When Y2InN3 [C2/c, monoclinic] is calculated with PET-OMat-S (machine-learned potential), the unit cell volume (Z = 4) is 341.8 Å³. We ran PBEsol on Cu4C4N4Se3S [R3m, rhombohedral] and found that its unit cell volume (hexagonal axes) is 886.8 Å³, its number of formula units Z is 3 and its volume per atom is 18.47 Å³. We ran vdW-DF2 on hexagonal Pd2Ge [P-62m] and found that its unit cell volume (9 atoms) is 154.9 Å³. We ran PBEsol on SbAlAs2 [P3m1, trigonal] and found that its unit cell volume is 111.8 Å³ and its number of atoms in the cell is 4. We ran SevenNet-l3i5 (machine-learned potential) on YPd7Si2 [I4/mmm] and found that its unit cell volume is 331.5 Å³ and its number of formula units Z is 2. When Mg2Cu [P6222] is calculated with SevenNet-l3i5 (machine-learned potential), the unit cell volume (18 atoms) is 325.8 Å³ and the volume per atom is 18.10 Å³. We ran r2SCAN+U on Pt2CrTaO8 [Immm, orthorhombic] and found that its unit cell volume is 262.1 Å³ and its number of atoms in the cell is 24. We ran PBE on pyrite-type tin(IV) oxide [Pa-3, cubic] and found that its unit cell volume (12 atoms) is 138.2 Å³.